First-principles data

BiAlO3 [Pcca]
functional: r2SCAN meta-GGA
energy above the convex hull: 46 meV/atom
cohesion energy: 5.15 eV/atom
volumetric mass density: 7.07 g/cm^3
formation energy with SOC: -2.178 eV/atom
experiment: BiAlO3 (perovskite, R3c): density 8.201 g/cm³ (from unit-cell volume)

Nb₂Co₂O₇ [C2/m, #12]
functional: r2SCAN+U
energy above the convex hull: 84 meV/atom
volumetric mass density: 4.69 g/cm^3

NpCs₂I₂Br₄ [I4/mmm, #139]
functional: r2SCAN+U
energy above the convex hull: 4 meV/atom
volumetric mass density: 4.68 g/cm^3

Fr3AmF8 [I4/mmm]
functional: r2SCAN meta-GGA
energy above the convex hull: 0.0 meV/atom
volumetric mass density: 6.39 g/cm^3
formation energy with SOC: -3.116 eV/atom